With r²SCAN+rVV10, we obtain for Sr3In2As4 [Pnnm] a rate of change of the band gap with pressure of 32.1 meV/GPa, a calculated hydrostatic deformation potential of the gap (dE_g/dlnV) of -1.37 eV, a calculated derivative of the smallest direct gap with respect to ln V of -1.37 eV and a bulk modulus of 42.6 GPa. Calculations on Mg5PdSn [P4/mmm] with DFT (r2SCAN) yield a real dielectric function ε1(633 nm) of -0.01 and an imaginary part of the relative permittivity at 633 nm of 17. Calculations on Mn2CoAl [F-43m] with MS2 yield a calculated band gap of 0.00 eV. With r²SCAN with HSE06 band edges, we obtain for La on Ca's site in Ca4SiN4 [P21/c] (site 4e at 0.05 0.08 0.38, in the growth that favours it most) a defect formation energy at the valence band maximum (q = +1) of -1.59 eV and a defect formation energy at the valence band maximum (q = 0) of 0.83 eV. With DFT (r2SCAN), we obtain for LaAu2Al4Ge [P4/nmm] an electronic density of states N(EF) with SO coupling of 0.18 per eV per atom. Calculations on CsBaNpBr6 [P-31c] with r²SCAN+U yield a magnitude of the Np spin magnetic moment with spin-orbit coupling of 3.65 μB and a net spin moment μS from a spin-orbit calculation of 3.88 μB per formula unit. With r²SCAN+rVV10, we obtain for the 119Sn Mössbauer spectrum of Rb3Pu3SnSe8 [R-3m] a δIS (Sn, rel. to CaSnO3 or SnO2) of 2.06 mm/s, a Sn Mössbauer ΔEQ of 0.13 mm/s, a main component Vzz of the EFG tensor at Sn of -1.55 ×10²¹ V/m² and an EFG asymmetry (Sn) of 0.00. Calculations on InSb(110) deposited on SnSe(100) [Pnma], lattice match 2 with r²SCAN+rVV10 yield an interfacial work of separation of 0.271 J m-2, a closest atomic contact across the interface of 3.11 Å and an interface dipole potential step ΔV of -0.113 eV. Calculations on Ga4Ti4Ta3NbO24 [Pm] with r²SCAN+rVV10 yield a ρ of 6.45 g/cc, an energy above the convex hull of competing phases of 25 meV/atom and an energy of cohesion of 6.55 eV atom⁻¹. With hybrid DFT (HSE06), we obtain for a (001) film of Mn2Zn5 (about 10 Å thick ({11-23} on the underlying hexagonal axes), with Fe for the outermost Mn) (remark: doubtful) a vacuum work function of 3.89 eV. With hybrid DFT (HSE06), we obtain for InGaTe [P3m1] (-1% uniaxial strain along [0001]) a calculated band gap of 0.00 eV. With r²SCAN+rVV10, we obtain for Ag3AsTe2S2 [C2] a formation enthalpy of -0.05 eV atom⁻¹. With r²SCAN+rVV10 with HSE06 band edges, we obtain for a P interstitial in hexagonal boron nitride an E_ZPL (hole capture, initial charge -1) of 2.87 eV, a lattice reorganization energy λ (h⁺ capture, initial q = -1) of 0.68 eV, an avg. phonon energy (h⁺ capture at q = -1) of 97 meV, a HR factor S, lower limit (h⁺ capture, charge state -1) of 7.0, a ΔEb (classical, nonradiative hole capture, q = -1) of 1.77 eV and a vertical emission energy for radiative hole capture by the -1 state of 2.19 eV. Calculations on Ba6As2PO [P21/c] with r²SCAN+rVV10 yield an average Bader charge of Ba of 1.20 e, an average Bader charge of As of -1.91 e, an average Bader charge of P of -1.88 e and an average Bader charge of O of -1.49 e. Calculations on a Ni–As defect pair (Ni_i–As_Si) in diamond cubic elemental silicon [Fd-3m] with hybrid DFT (HSE06) (remark: As_Si–Ni_i(0) is lower with its parts further apart) yield an association energy (isolated defects minus complex) for As_Si^1+ + Ni_i^0 + e⁻ ⇌ (As_Si–Ni_i)^0 of -0.08 eV. With r²SCAN+rVV10 with HSE06 band edges, we obtain for a TiRu(110) contact on BaZrO3(100), lattice match 3 (remark: this method failed a lab check: a barrier's change between two metals on one substrate) an n-type Schottky barrier of 1.21 eV and a p-type Schottky barrier of 3.47 eV.